First-principles data

r2SCAN + SOC run on Ba3Si6O9N4 (P3), positive charge carriers (holes) (remark: The holes are so heavy that they may hop rather than move in bands, which the calculation assumes) finished: maximum PF/τ at room temperature = 9.6 ×10¹⁰ W/(m K² s), maximum PF/τ at 600 K = 10 ×10¹⁰ W/(m K² s), maximum PF/τ at 900 K = 9.4 ×10¹⁰ W/(m K² s)
HSE06 + SOC run on Mg6GeO8 (Fm-3m), holes finished: maximum PF/τ at room temperature = 31 ×10¹⁰ W/(m K² s), maximum PF/τ at 600 K = 54 ×10¹⁰ W/(m K² s), maximum PF/τ at 900 K = 64 ×10¹⁰ W/(m K² s)
HSE06 + SOC run on γ-InSe (R3m), n-type conduction finished: maximum PF/τ at room temperature = 1.4 ×10¹⁰ W/(m K² s), maximum PF/τ at 600 K = 3.9 ×10¹⁰ W/(m K² s), maximum PF/τ at 900 K = 14 ×10¹⁰ W/(m K² s)
r2SCAN + SOC run on inverse spinel MgGa2O4 (Imma), n-type conduction finished: maximum PF/τ at room temperature = 2.2 ×10¹⁰ W/(m K² s), maximum PF/τ at 600 K = 6.1 ×10¹⁰ W/(m K² s), maximum PF/τ at 900 K = 11 ×10¹⁰ W/(m K² s)
r2SCAN + SOC run on CuInZrSe2S (Cmcm), positive charge carriers (holes) (remark: The undoped crystal's own electrons and holes change the coefficient by 10 μV/K or more up to 10¹⁸ per cm³ at 600 K and up to 10¹⁹ at 900 K, and the second set's often at heavier doping and lower temperature too. Those values hang on the gap, and on giving electrons and holes the same relaxation time. r2SCAN usually makes a gap too narrow. HSE06 gives these bands a gap of 0.79 eV) finished: maximum PF/τ at room temperature = 5.6 ×10¹⁰ W/(m K² s), maximum PF/τ at 600 K = 17 ×10¹⁰ W/(m K² s), maximum PF/τ at 900 K = 32 ×10¹⁰ W/(m K² s)
r2SCAN + SOC run on Cd2SnSiAs4 (I-42m), positive charge carriers (holes) (remark: The undoped crystal's own electrons and holes change the coefficient by 10 μV/K or more up to 10¹⁹ per cm³ at 300 K, up to 10²⁰ at 600 K and up to 10²⁰ at 900 K, and the second set's often at heavier doping and lower temperature too. Those values, of which some even have their sign reversed, hang on the gap, and on giving electrons and holes the same relaxation time. r2SCAN usually makes a gap too narrow) finished: maximum S²σ/τ at room temperature for abs(S) ≥ 100 μV/K = 15 ×10¹⁰ W/(m K² s)
HSE06 run on TlSmSe2 (R-3m), n-type conduction finished: maximum PF/τ at room temperature = 25 ×10¹⁰ W/(m K² s), maximum PF/τ at 600 K = 55 ×10¹⁰ W/(m K² s), maximum PF/τ at 900 K = 86 ×10¹⁰ W/(m K² s)
r2SCAN + SOC run on Al3O3N (R-3m), positive charge carriers (holes) finished: maximum PF/τ at room temperature = 30 ×10¹⁰ W/(m K² s), maximum PF/τ at 600 K = 70 ×10¹⁰ W/(m K² s), maximum PF/τ at 900 K = 91 ×10¹⁰ W/(m K² s)
HSE06 + SOC run on InAlSeS2 (Cmc21), n-type conduction finished: maximum S²σ/τ at room temperature for abs(S) ≥ 100 μV/K = 2.0 ×10¹⁰ W/(m K² s), maximum S²σ/τ at 600 K for abs(S) ≥ 100 μV/K = 7.1 ×10¹⁰ W/(m K² s)
HSE06 + SOC run on GaAlSb2 (P-4m2), positive charge carriers (holes) finished: maximum PF/τ at room temperature = 4.8 ×10¹⁰ W/(m K² s), maximum PF/τ at 600 K = 16 ×10¹⁰ W/(m K² s), maximum PF/τ at 900 K = 35 ×10¹⁰ W/(m K² s)
HSE06 + SOC run on Pb4ZrTi3O12 (I4mm), positive charge carriers (holes) finished: maximum PF/τ at room temperature = 6.9 ×10¹⁰ W/(m K² s), maximum PF/τ at 600 K = 19 ×10¹⁰ W/(m K² s), maximum PF/τ at 900 K = 32 ×10¹⁰ W/(m K² s)
r2SCAN + SOC run on SrAgAs (P63/mmc), n-type conduction (remark: The undoped crystal's own electrons and holes change the coefficient by 10 μV/K or more up to 10¹⁸ per cm³ at 600 K and up to 10¹⁹ at 900 K, and the second set's often at heavier doping and lower temperature too. Those values hang on the gap, and on giving electrons and holes the same relaxation time. r2SCAN usually makes a gap too narrow. HSE06 gives these bands a gap of 0.32 eV) finished: maximum S²σ/τ at room temperature for abs(S) ≥ 100 μV/K = 0.90 ×10¹⁰ W/(m K² s)